Calculated properties

Q: What does r2SCAN+rVV10 give for Y4GeSb2Se [No. 10]?
A: The resistivity–mean free path product along the worst axis is 79.5 ×10⁻¹⁶ Ω m².

Task: estimate the r2SCAN result for LaHf2N3 [P-3m1].
Answer: resistivity–mean free path product along the worst axis 19.3 ×10⁻¹⁶ Ω m²

Q: What does r2SCAN give for La2YAlO [P4/mmm]?
A: The resistivity–mean free path product along the worst axis is 16.4 ×10⁻¹⁶ Ω m².

Q: What does r2SCAN give for La3Au3Si2 [Cmcm]?
A: The resistivity–mean free path product along the worst axis is 54.4 ×10⁻¹⁶ Ω m².

Task: estimate the r2SCAN result for Ca5MgCu [No. 123].
Answer: resistivity–mean free path product along the worst axis 24.8 ×10⁻¹⁶ Ω m²

Q: What does r2SCAN give for CaMg11Rh [No. 12]?
A: The resistivity–mean free path product along the worst axis is 18.3 ×10⁻¹⁶ Ω m².

Q: What does r2SCAN give for Mn3Co [Immm]?
A: The resistivity–mean free path product along the worst axis is 20.5 ×10⁻¹⁶ Ω m².

Q: What does r2SCAN give for MgPd2In [P4/mmm]?
A: The resistivity–mean free path product along the worst axis is 9.45 ×10⁻¹⁶ Ω m².

Q: What does r2SCAN give for Co6AlGe [P4/mmm]?
A: The resistivity–mean free path product along the worst axis is 11.9 ×10⁻¹⁶ Ω m² and the spin polarization of the current is 91 %.

Q: What does r2SCAN give for FePdAu2 [No. 123]?
A: The resistivity–mean free path product along the worst axis is 14.3 ×10⁻¹⁶ Ω m² and the spin polarization of the current is 46 %.

Q: What does r2SCAN give for SrScPt2Al [I-4m2]?
A: The resistivity–mean free path product along the worst axis is 18.5 ×10⁻¹⁶ Ω m².

Task: estimate the r2SCAN result for Mg2Pd3Au2 [No. 12].
Answer: resistivity–mean free path product along the worst axis 13.6 ×10⁻¹⁶ Ω m²

Task: estimate the r2SCAN result for Zn3Ga7 [No. 12].
Answer: resistivity–mean free path product along the worst axis 7.44 ×10⁻¹⁶ Ω m²

Task: estimate the r2SCAN result for Ta2FeIr9 [P4/mmm].
Answer: resistivity–mean free path product along the worst axis 24.6 ×10⁻¹⁶ Ω m²

Task: estimate the r2SCAN result for LaPt9In2 [No. 166].
Answer: resistivity–mean free path product along the worst axis 26.3 ×10⁻¹⁶ Ω m²

Q: What does r2SCAN give for Mn2Pd6Sb [No. 12]?
A: The resistivity–mean free path product along the worst axis is 19.8 ×10⁻¹⁶ Ω m².